Computed values

Compound & Space group & Case & Theory & Remark & Result \\
\hline
NiW3B4 & Cm & - & HSE06 & - & lowest Γ-point phonon frequency excluding acoustic modes (imaginary reported as negative) 98.65 cm⁻¹ \\
Cu impurity in Ag & - & - & r²SCAN & - & SFE change per unit solute content 0.536 mJ/m² per at.%; stacking fault energy of the pure metal 18.212 mJ/m²; excess volume per solute atom -5.383 Å³ \\
HfCuGa & P-6m2 & - & r²SCAN & - & formation energy -0.45 eV atom⁻¹ \\
trigonal SrMg$_2$FeH$_8$ & P$\bar{3}$m1 & hole-type charge carriers & r²SCAN with spin–orbit coupling & The holes are so heavy that they may hop rather than move in bands, which the calculation assumes & thermopower at room temperature for a doping level of 1e+18 cm⁻³ 804 uV/K; thermopower at room temperature for a doping level of 1e+19 cm⁻³ 606 uV/K; thermopower at room temperature for a doping level of 1e+20 cm⁻³ 408 uV/K; thermopower at room temperature for a doping level of 1e+21 cm⁻³ 210 uV/K \\